DFT results

Task: estimate the Boltzmann equation in r2SCAN+rVV10 result for AlGe2Si2As (space group Pmn21).
Answer: relative coherence contribution to the lattice thermal conductivity at room temperature (BTE, r2SCAN) 0.60 %, highest-to-lowest directional ratio of lattice thermal conductivity κl at room temperature obtained by solving the BTE with r2SCAN force constants 1.76, 300 K lattice thermal conductivity (LTC) in the lowest-κ direction from r2SCAN Boltzmann transport calculations 31.29 W m-1 K-1, mean fractional phonon linewidth at room temperature from r²SCAN Boltzmann transport calculations 0.35 % and average lattice thermal conductivity at room temperature (r2SCAN+rVV10) 41.7 W m-1 K-1

Task: estimate the Boltzmann equation in r2SCAN+rVV10 result for K₂MgGeTe₄ (space group I-42m, No. 121).
Answer: relative coherence contribution to the lattice thermal conductivity at room temperature (BTE, r2SCAN) 5.52 %, highest-to-lowest directional ratio of lattice thermal conductivity κl at room temperature obtained by solving the BTE with r2SCAN force constants 2.40, 300 K lattice thermal conductivity (LTC) in the lowest-κ direction from r2SCAN Boltzmann transport calculations 0.88 W m-1 K-1, mean fractional phonon linewidth at room temperature from r²SCAN Boltzmann transport calculations 2.47 % and average lattice thermal conductivity at room temperature (r2SCAN+rVV10) 1.29 W m-1 K-1